DFT results

TaReO6 (R3); r²SCAN; enthalpy of formation: -2.26 eV/atom